Compound  Symmetry  System  Method  Remark  Result
strontium titanate  -  interstitial Li (Li_i) diffusion, tetragonal, q=+1  hybrid DFT (HSE06)  this method missed its lab check  three-dimensional diffusion barrier 0.82 eV
SnCu4Sc  F-43m  (100)-oriented surface, top layer 2 Cu, then Sn  DFT (r2SCAN)  -  WF 3.71 eV
Li2ScHP2O8  P21  -  hybrid DFT (HSE06)  -  theoretical minimum direct band gap 7.01 eV; theoretical E_g^SOC 6.96 eV
orthorhombic La327  Cmcm  -  r2SCAN+U  -  second-order elastic constant C44 83.7 GPa; second-order elastic constant C55 66.3 GPa; second-order elastic constant C66 63.9 GPa
MoZnTeO6  P21212  -  DFT (r2SCAN)  -  Fröhlich binding energy for holes 342 meV; electron Fröhlich polaron binding energy 200 meV
Zr3Ta3N  Fd-3m  (110) surface, ending in half a plane of Ta over 2 Zr  DFT (r2SCAN)  -  WF 3.55 eV
Ni5Fe4  I4/mmm  double counting: fixed, bands: pbesol, kelvin: 600  PBEsol+DMFT at 600 K with a fixed double counting  -  magnetic-ion share of the DMFT DOS at the gap edge where that share is smaller (0 if gapless or if a wide band sets the gap) 0.00 %
Ir2Ag3LiO6  C2/m  -  DFT (r2SCAN)  -  4d-projected local density of states at the Fermi level per eV per silver atom 0.016; 5d-projected local density of states at the Fermi level per eV per iridium atom 0.86; 2p-projected local density of states at the Fermi level per eV per oxygen atom 0.15